Formula & Symmetry & Method & Result \\
\hline
PdFe & Pm-3m & DFT (PBE) & unit cell volume (2 atoms) 28.36 Å³ \\
K$_3$Mn$_2$OsH$_9$ & No. 194 & r2SCAN+rVV10 & unit cell volume (30 atoms) 349.2 Å³ \\
Al$_3$BiTe$_6$ & P$\bar{1}$, No. 2 & r2SCAN+rVV10 & unit cell volume (Z = 4) 1340 Å³ \\
SrMgS2 & R-3m & MACE-MPA-0 (machine-learned potential) & unit cell volume (hexagonal axes, Z = 3) 270.6 Å³ \\
Cu$_2$In$_2$HfSnO$_8$ & No. 44 & DFT (PBEsol) & unit cell volume (Z = 2) 356.8 Å³; volume per atom 12.74 Å³ \\
Sb$_2$SiS$_3$F$_4$ & No. 146 & r2SCAN+rVV10 & unit cell volume (hexagonal axes) 635.4 Å³; number of formula units Z 3 \\
omega-phase Ti & - & DFT (PBEsol) & unit cell volume 49.42 Å³; number of atoms in the cell 3 \\
IrPd3 & P-6m2 & DFT-LDA & unit cell volume 113.1 Å³; number of formula units Z 2 \\